r2SCAN run on TaNiIrZn (I4̄m2, #119) finished: minimum Ni–Zn interatomic distance = 2.67 Å, minimum Ta–Ir interatomic distance = 2.67 Å, minimum Ta–Ni interatomic distance = 2.67 Å
r²SCAN+rVV10 run on BiPoCl (P3m1, #156) finished: minimum Bi–Cl interatomic distance = 3.02 Å, minimum Bi–Po interatomic distance = 3.08 Å
r²SCAN+rVV10 run on C₁₃H₁₉AlCl₂N₂ (C2/c, #15) finished: minimum H–C interatomic distance = 1.08 Å, minimum N–C interatomic distance = 1.34 Å, smallest carbon–carbon separation d_min = 1.39 Å, minimum N–Al interatomic distance = 1.89 Å, minimum Al–Cl interatomic distance = 2.12 Å
r2SCAN run on TaMoGaC (P6̄m2, #187) finished: minimum Mo–C interatomic distance = 2.11 Å, minimum Ta–C interatomic distance = 2.17 Å, minimum Mo–Ga interatomic distance = 2.76 Å, minimum Ta–Ga interatomic distance = 2.80 Å
r2SCAN run on NaPb₂OsO₆ (P2₁/c, #14) finished: minimum Os–O interatomic distance = 1.88 Å, minimum Na–O interatomic distance = 2.33 Å, minimum Pb–O interatomic distance = 2.39 Å
r²SCAN+U run on CuTi₃Sn₂(PO₄)₆ (P1, #1) finished: minimum P–O interatomic distance = 1.50 Å, minimum Ti–O interatomic distance = 1.84 Å, minimum Cu–O interatomic distance = 1.90 Å, minimum Sn–O interatomic distance = 2.13 Å
r2SCAN run on Pr₂Co₂Al (Immm, #71) finished: smallest cobalt–cobalt separation d_min = 2.42 Å, minimum Co–Al interatomic distance = 2.55 Å, minimum Pr–Co interatomic distance = 3.06 Å
r2SCAN run on strontium tellurate (C2/c, #15) finished: minimum Te–O interatomic distance = 1.84 Å, minimum Sr–O interatomic distance = 2.42 Å
r²SCAN+U+rVV10 run on Tl₂MnBrCl₃ (Immm, #71) finished: minimum Mn–Cl interatomic distance = 2.48 Å, minimum Mn–Br interatomic distance = 2.62 Å, minimum Tl–Cl interatomic distance = 3.07 Å
r2SCAN run on KAgCO3 (Pcca) finished: minimum C–O interatomic distance = 1.27 Å, minimum Ag–O interatomic distance = 2.09 Å, minimum K–O interatomic distance = 2.68 Å
r²SCAN+rVV10 run on SnTeS₄ (P2/m, #10) finished: minimum Sn–S interatomic distance = 2.58 Å, minimum Te–S interatomic distance = 2.67 Å
r2SCAN run on La2AuGa3Al4 (P-4m2) finished: minimum Ga–Al interatomic distance = 2.53 Å, minimum Au–Al interatomic distance = 2.58 Å, minimum La–Ga interatomic distance = 3.33 Å
r²SCAN+U+rVV10 run on C₅H₁₁MnNO₆ (Cc, #9) finished: minimum N–H interatomic distance = 1.04 Å, minimum H–C interatomic distance = 1.09 Å, minimum C–O interatomic distance = 1.25 Å, minimum Mn–O interatomic distance = 2.16 Å
r2SCAN run on RuIr₃O₈ (Immm, #71) finished: minimum Ru–O interatomic distance = 1.95 Å, minimum Ir–O interatomic distance = 1.96 Å
r²SCAN+rVV10 run on KGdCl4 (P-1) finished: minimum Gd–Cl interatomic distance = 2.63 Å, minimum K–Cl interatomic distance = 3.11 Å
r2SCAN run on Li₂ScPuO₆ (R3, #146) finished: minimum Li–O interatomic distance = 1.99 Å, minimum Pu–O interatomic distance = 2.00 Å, minimum Sc–O interatomic distance = 2.08 Å